Simulation summary

| crystal | space group | theory | result |
|---|---|---|---|
| LuVF6 | C2/m | r2SCAN+U | effective mass of electrons along the crystallographic b axis 6.5 mₑ; electron effective mass at 9° from the c axis 7.0 mₑ; electron effective mass at 9° from the normal to the bc plane 13 mₑ |
| MnFeF4 | Pnc2 | r2SCAN+U | electron effective mass m_e* along the a direction 0.51 mₑ; effective mass of electrons along the crystallographic b axis 0.54 mₑ; conduction-band effective mass along c 0.55 mₑ |
| KNaBa2(BO3)2 | C2/m | DFT-r2SCAN | electron effective mass m_e* at 11° from the (001) normal 0.44 mₑ; effective mass of electrons along the crystallographic b axis 0.77 mₑ; electron effective mass at 11° from the a axis 0.94 mₑ |
| Li4Sr3Ge2N6 | C2/m | DFT-r2SCAN | electron effective mass at 17° from the a axis 0.32 mₑ; effective mass of electrons along the crystallographic b axis 0.39 mₑ; electron effective mass m_e* at 17° from the (001) normal 0.44 mₑ |
| americium dibromide | Pnma | r2SCAN+rVV10 | conduction-band effective mass along c 0.30 mₑ; electron effective mass m_e* along the a direction 0.44 mₑ; effective mass of electrons along the crystallographic b axis 0.45 mₑ |
| InRhCl6 | C2 | r2SCAN+rVV10 | m_e* (6° from [101]) 1.3 mₑ; effective mass of electrons along the crystallographic b axis 4.9 mₑ; m_e* (5° from [10−1]) 17 mₑ |
| C13H20O6S | P-1 | r2SCAN+rVV10 | m_e* (18° from [110]) 16 mₑ; electron effective mass at 8° from the c axis 33 mₑ |
| C8H15N3O2S | P-1 | r2SCAN+rVV10 | electron effective mass at 8° from the c axis 1.8 mₑ; m_e* (11° from [1−10]) 8.0 mₑ; electron effective mass at 20° from the normal to the bc plane 30 mₑ |